DFT results

DFT (r2SCAN) gives ClK7N12 (space group R-3) an average net Bader charge per K atom of 0.84 e, an average net Bader charge per N atom of -0.42 e and an average net Bader charge per Cl atom of -0.85 e. DFT (r2SCAN) predicts that Mg14MnSb (space group P-6m2) has an average net Bader charge per Mn atom of -3.78 e and an average net Bader charge per Sb atom of -2.69 e. DFT (r2SCAN) predicts that layered perovskite dipotassium tetrafluorozincate has an average net Bader charge per K atom of 0.89 e, an average net Bader charge per Zn atom of 1.50 e and an average net Bader charge per F atom of -0.82 e. DFT (r2SCAN) predicts that dicobalt trisulfide (Co2S3) (space group R-3) has an average net Bader charge per Co atom of 0.80 e and an average net Bader charge per S atom of -0.54 e. r2SCAN+rVV10 gives O8P2W (space group P-3m1) an average net Bader charge per W atom of 3.32 e, an average net Bader charge per P atom of 3.90 e and an average net Bader charge per O atom of -1.39 e. DFT (r2SCAN) predicts that CrMo3 (space group Cmmm) has an average net Bader charge per Mo atom of -0.08 e and an average net Bader charge per Cr atom of 0.23 e. DFT (r2SCAN) gives palladium(II) sulfate (PdSO4) (space group P4_2/m) an average net Bader charge per Pd atom of 1.05 e, an average net Bader charge per S atom of 4.05 e and an average net Bader charge per O atom of -1.27 e. DFT (r2SCAN) predicts that GeIr3Mg2 (space group R-3m) has an average net Bader charge per Mg atom of 1.65 e, an average net Bader charge per Ir atom of -1.22 e and an average net Bader charge per Ge atom of 0.38 e. DFT (r2SCAN) predicts that BaMgRhZn2 (space group P4/mmm) has an average net Bader charge per Ba atom of 1.19 e, an average net Bader charge per Mg atom of 1.22 e, an average net Bader charge per Rh atom of -2.09 e and an average net Bader charge per Zn atom of -0.16 e. DFT (r2SCAN) predicts that Li3O8PdTl3 (space group R-3m) has an average net Bader charge per Li atom of 0.91 e, an average net Bader charge per Tl atom of 1.52 e, an average net Bader charge per Pd atom of 1.47 e and an average net Bader charge per O atom of -1.10 e. DFT (r2SCAN) predicts that Au2In2Pd (space group R-3m) has an average net Bader charge per Pd atom of -0.41 e, an average net Bader charge per Au atom of -0.51 e and an average net Bader charge per In atom of 0.71 e. r2SCAN+U gives MoO6Ra2Y (space group Immm) an average net Bader charge per Ra atom of 1.61 e, an average net Bader charge per Y atom of 2.20 e, an average net Bader charge per Mo atom of 2.65 e and an average net Bader charge per O atom of -1.35 e. r2SCAN+rVV10 gives C10H3Cl6NO (space group P2_1) an average net Bader charge per C atom of 0.28 e, an average net Bader charge per H atom of 0.28 e, an average net Bader charge per O atom of -1.18 e, an average net Bader charge per N atom of -1.34 e and an average net Bader charge per Cl atom of -0.19 e. DFT (r2SCAN) predicts that Th2C3 (space group I-43d) has an average net Bader charge per Th atom of 1.88 e and an average net Bader charge per C atom of -1.25 e. DFT (r2SCAN) predicts that Ga3ScZr (space group Cmcm) has an average net Bader charge per Sc atom of 1.45 e, an average net Bader charge per Zr atom of 1.12 e and an average net Bader charge per Ga atom of -0.86 e. r2SCAN+U predicts that Ag2CuO2 (space group Immm) has an average net Bader charge per Ag atom of 0.55 e, an average net Bader charge per Cu atom of 1.03 e and an average net Bader charge per O atom of -1.07 e. DFT (r2SCAN) gives Au2Ba8PdPt (space group P2/m) an average net Bader charge per Ba atom of 0.93 e, an average net Bader charge per Pd atom of -1.82 e, an average net Bader charge per Pt atom of -1.99 e and an average net Bader charge per Au atom of -1.80 e. DFT (r2SCAN) gives B2Fe2La (space group I4/mmm) an average net Bader charge per La atom of 1.53 e, an average net Bader charge per Fe atom of 0.15 e and an average net Bader charge per B atom of -0.92 e. r2SCAN+rVV10 gives K2S2Se (space group Cmc2_1) an average net Bader charge per K atom of 0.81 e, an average net Bader charge per Se atom of 0.05 e and an average net Bader charge per S atom of -0.84 e. DFT (r2SCAN) gives GaNi4SbZr2 (space group P-3m1) an average net Bader charge per Zr atom of 1.65 e, an average net Bader charge per Ni atom of -0.74 e, an average net Bader charge per Ga atom of 0.00 e and an average net Bader charge per Sb atom of -0.31 e. DFT (r2SCAN) gives Al3Ca2Rh2 (space group C2/m) an average net Bader charge per Ca atom of 1.35 e, an average net Bader charge per Rh atom of -3.07 e and an average net Bader charge per Al atom of 1.15 e. DFT (r2SCAN) gives PScTe (space group Pnma) an average net Bader charge per Sc atom of 1.64 e, an average net Bader charge per P atom of -0.66 e and an average net Bader charge per Te atom of -0.99 e. DFT (r2SCAN) gives Al2Ti2V3 (space group C2/m) an average net Bader charge per Ti atom of 0.84 e, an average net Bader charge per V atom of -0.18 e and an average net Bader charge per Al atom of -0.58 e. DFT (r2SCAN) predicts that Ca2Ga3Ge (space group Pmm2) has an average net Bader charge per Ca atom of 1.40 e, an average net Bader charge per Ga atom of -0.58 e and an average net Bader charge per Ge atom of -1.07 e.